crystal; symmetry; functional; remark; result
Ba2Ag5YSe5S; Cm; GGA-PBEsol; doubtful; "mean electronic relative permittivity 8.683; long-wavelength refractive index (mean over directions) 2.947"
MnFe₂PtNi₄; #123; HSE; doubtful: it includes the strain energy of another functional's geometry; formation energy -0.20 eV/atom
HfCo2Au; P4/mmm; r2SCAN+SOC; -; spin magnetisation 0.19 T
BaMgPd2Zn2; P-3m1; r²SCAN; -; "states at the Fermi level per eV per atom of its element (Ba 5d) 0.76; states at the Fermi level per eV per atom of its element (Pd 4d) 0.15; states at the Fermi level per eV per atom of its element (Zn 3d) 0.006"